Simulation summary

With r2SCAN+rVV10, we obtain for LiCdZnTe3 in #164 a total magnetic moment of 0.00 μB per formula unit. With r2SCAN, we obtain for wurtzite InAs in P63mc a total magnetic moment of 0.00 μB per formula unit. With r2SCAN, we obtain for clinopyroxene ZnSiO3 in C2/c a total spin moment per formula unit of 0.00 μB. Calculations on CaMg15Cd8Te8Se16 in P1 with HSEsol yield a total magnetic moment of 0.00 μB/formula unit. Calculations on Mo4ZnB4 in #115 with r2SCAN+rVV10 yield a net magnetic moment per f.u. of 0.00 Bohr magnetons. With r2SCAN+rVV10, we obtain for sodium yttrium bromide in #12 a magnetic moment of 0.00 μB per formula unit. Calculations on orthorhombic caesium calcium iodide with r2SCAN yield a magnetic moment of 0.00 μB/formula unit. With PBE, we obtain for Ta2TiVGe4 in #10 (remark: another spin order may be lower) a net magnetic moment of 0.77 μB/formula unit. Calculations on ScAl2SbTe6 in #6 with r2SCAN+D3 yield a net moment of 0.00 μB/formula unit. With r2SCAN, we obtain for NbCrGaC in P-3m1 a total spin moment of 0.00 μB/formula unit. Calculations on ScInGaTiO6 in #146 with PBEsol (remark: another spin order may be lower) yield a magnetic moment of 0.70 μB/formula unit. With r2SCAN, we obtain for LuRh3Tl2 in #164 a magnetic moment per formula unit of 0.00 μB. Calculations on TlGe3SbTe5 in #8 with HSE06 yield a total magnetic moment of 0.00 μB per formula unit. Calculations on Cu2Mg13O16 in #12 with r2SCAN+U+rVV10 yield a net magnetic moment of 0.00 μB per formula unit. With PBEsol, we obtain for LuPt2Si2 in #12 a magnetic moment of 0.00 μB per formula unit. With r2SCAN, we obtain for Ba4AlSbO8 in #65 a total magnetic moment of 0.00 μB per formula unit. Calculations on SbI3Cl8 in #2 with r2SCAN+rVV10 yield a net moment per formula unit of 0.00 μB. Calculations on Cs2PdCrS4 in #70 with r2SCAN+rVV10 yield a magnetic moment of 0.00 μB per formula unit. Calculations on Li2Ti5N7 in C2/m with r2SCAN yield a total magnetic moment of 0.00 μB per formula unit. Calculations on LiBa2Bi in Fm-3m with r2SCANh yield a total spin moment per formula unit of 0.00 μB. Calculations on ZnAlSbTe in #156 with HSE06 yield a total spin moment of 0.00 μB/formula unit. With r2SCAN, we obtain for In3Ta5O17 in #2 a total magnetic moment of 0.00 μB per formula unit. Calculations on KCaO6(O2) in Iba2 with r2SCAN (remark: the magnetic order is undecided) yield a magnetic moment of 1.0 μB/formula unit. Calculations on NdSbSiO6 in #149 with r2SCAN (remark: 4f moments left out) yield a magnetic moment per formula unit of 0.00 μB. Calculations on Nb2BN in #63 with r2SCAN+rVV10 yield a total magnetic moment per formula unit of 0.00 μB. With r2SCAN, we obtain for GeTe3 in #25 a total magnetic moment per formula unit of 0.00 μB. With PBEsol, we obtain for Cs2NiO2 in #139 (remark: other calculations of this phase find no net moment) a magnetic moment of 2.00 μB per formula unit. Calculations on BaFe8Cd3 in #141 with PBE (remark: another spin order may be lower) yield a total magnetic moment of 20.17 μB per formula unit. With r2SCAN, we obtain for FePt8Ga2 in #12 a magnetic moment per formula unit of 4.16 μB. With TASK, we obtain for Mg2LaNi9 in R-3m (remark: doubtful) a net magnetic moment of 2.88 μB per formula unit. Calculations on LiSb2Te4 in #160 with r2SCAN yield a total magnetic moment of 0.00 μB per formula unit. With r2SCAN+rVV10, we obtain for TiFe7Si2 in #166 a magnetic moment per formula unit of 9.94 μB.